First-principles data

[r2SCAN+rVV10] InTe [P6_3/mmc]: volume of the conventional unit cell = 288.8 Å³, number of formula units Z = 4
[r2SCAN+rVV10] Cs2TiI2Cl4 [I4/mmm]: unit cell volume = 600.1 Å³, number of atoms in the cell = 18
[PBE+SOC] S [P3_121]: volume of the conventional unit cell = 104.3 Å³, number of atoms in the cell = 3
[GFN1-xTB (tight binding)] GeSi2N4 [Imma]: conventional cell volume = 263.8 Å³, number of atoms in the cell = 28
[r²SCAN] Sc2Ni3Pt [R-3m]: unit cell volume (hexagonal axes) = 258.4 Å³, number of formula units Z = 3, volume per atom = 14.36 Å³
[PBEsol] γ-TiAl: cell volume = 31.54 Å³, number of formula units Z = 1, volume per atom = 15.77 Å³
[r²SCAN] YZr5N4 [C2/m]: conventional cell volume (Z = 2) = 302.8 Å³
[r²SCAN] Y5PtZn4 [P4/mmm]: volume of the unit cell (Z = 1) = 222.9 Å³
[PBEsol] ZrSe2 [Pca2_1]: volume of the unit cell (Z = 4) = 269.8 Å³
[r2SCAN+rVV10] Ba2ScGeO3 [P4/nmm]: unit cell volume (14 atoms) = 275.0 Å³
[PBE] NiFe2Co [P-6m2]: unit cell volume = 45.30 Å³, number of formula units Z = 1
[r2SCAN+rVV10] GeMo2O7 [C2]: volume of the unit cell = 235.4 Å³, number of formula units Z = 2
[HISS] CaInGeH [P3m1]: unit cell volume = 81.63 Å³, number of formula units Z = 1, volume per atom = 20.41 Å³
[r²SCAN] YCr4Al8 [I4/mmm]: cell volume (26 atoms) = 421.7 Å³
[r²SCAN] CuGeSe2 [R-3m]: conventional cell volume (hexagonal axes, 24 atoms) = 455.0 Å³
[PET-MAD-S 1.6+D3(BJ) (machine-learned potential)] YScN2 [C2/m]: unit-cell volume (Z = 4) = 206.5 Å³